Computed values

Compound, Symmetry, System, Functional, Result
PbSe2, "I4/mcm, #140", -, MS0, calculated gap between filled and empty levels 0.049 eV
In2SSeTe, -, sheet, TM, calculated gap between filled and empty levels 0.000 eV
CsCaMnCl6, "C2, #5", "I_Cl defect (site 1 of 3), 1 out of 18", evGW@r²SCAN, calculated gap between filled and empty levels 4.081 eV
2H-BaNiO3, -, "Rh_Ni defect, 1 out of 6", HSE06, calculated gap between filled and empty levels 1.925 eV; net spin moment of the cell 1 μB; largest spin moment on one atom 0.648 μB